crystal	symmetry	case	functional	result
FeWO4Cl	No. 129	-	r2SCAN+U+rVV10	density 4.92 g/cm³; energy above competing phases 53 meV/atom
stage-2 lithiated graphite (LiC12)	-	two-dimensional structure, 2L	PBE+D3(BJ)	cleavage energy 0.34 J/m²
rubidium fluoroborate (RbBF4)	No. 121	-	r2SCAN+rVV10	density 2.81 g/cm³; energy above competing phases 37 meV/atom; cohesive energy 5.03 eV/atom
TlCo2ScSe4	No. 164	transition: Néel	r2SCAN linear response	Curie-Weiss temperature by linear response -416 K